Simulation summary

| Crystal | Space group | Case | Theory | Remark | Result |
|---|---|---|---|---|---|
| Ba3ZnIn3 | C2/m | - | r²SCAN | - | V/N 36 Å3/atom |
| Mo4AuGeC2 | P-6m2 | - | GGA-PBEsol | - | V/N 13 Å3/atom |
| Al2Ge2O7 | C2/c | - | GGA-PBEsol | - | E_form -2.3 eV per atom |
| MgAl6O10 | Cm | - | r²SCAN | - | B/G 1.86; v_l 9.85 km/s; speed of sound (transverse waves) 5.51 km/s; average speed of sound 6.14 km/s; Debye temperature T_D 868 K; κ_ph,min 2.6 W/(m·K) |
| Co2NiGe2 | Pmma | - | r²SCAN | - | single-crystal elastic constant C11 354 GPa; single-crystal elastic constant C12 108 GPa; single-crystal elastic constant C13 104 GPa; single-crystal elastic constant C22 336 GPa; single-crystal elastic constant C23 136 GPa; single-crystal elastic constant C33 339 GPa |
| Ruddlesden-Popper Ba2ZrO4 | - | zirconium-on-barium antisite | r2SCAN with HSE06 band edges | further charges may be stable | trap level E_t − E_v (2+/+) 4.26 eV; trap depth E_c − E_t (2+/+) 0.34 eV; trap level E_t − E_v (+/0) 4.48 eV; trap depth E_c − E_t (+/0) 0.12 eV |
| DyBi2O4Cl | P4/mmm | - | r²SCAN | - | mean Bader basin volume V_Bader of Dy 12.9 Å3; mean Bader basin volume V_Bader of Bi 19.9 Å3; mean Bader basin volume V_Bader of O 13.1 Å3; mean Bader basin volume V_Bader of Cl 28.4 Å3 |
| SrRuRhSi2 | I-4m2 | - | AM05 | - | V/N 18 Å3/atom |
| SrSm2Al2O7 | I4/mmm | - | r²SCAN | - | number of 5d electrons per samarium atom in filled states 1.3; normalized first moment of the occupied Sm 5d projected density of states about the VBM -2.45 eV; number of 3p electrons per aluminum atom in filled states 0.7; normalized first moment of the occupied Al 3p projected density of states about the VBM -3.79 eV; number of 2p electrons per oxygen atom in filled states 5.1; normalized first moment of the occupied O 2p projected density of states about the VBM -2.07 eV |
| KGeF6 | R-3m | - | r²SCAN | - | on-site magnetic moment m_F 0.16 Bohr magnetons |
| CoPt5 | C2/m | - | r2SCAN+SOC | - | MCA constant 3.83 MJ/m³; E_MAE 2.1 meV per magnetic atom; μ₀H_a 20 T; κ (magnetic hardness) 4.48; upper limit of the energy product 48 kJ/m³; spin magnetization μ₀M 0.49 T |
| C10H12Cl2N2 | P21/c | - | r2SCAN+rVV10 | - | electron effective mass 4.30 m_e |
| Y2FeC2 | C2/m | - | r²SCAN | - | NN Fe–C separation 1.90 Å; NN Y–C separation 2.37 Å |
| LiAuCl4 | C2/c | - | r2SCAN+rVV10 | - | V/N 23 Å3/atom |
| La2Pt2O5 | P42/m | temp. 300 K | r²SCAN | - | wavenumber below which vibrational modes carry 50% of the heat current 55 cm⁻¹; wavenumber below which vibrational modes carry 90% of the heat current 135 cm⁻¹ |
| MnIrO4 | Cmmm | - | r²SCAN | - | E_form -1.4 eV per atom |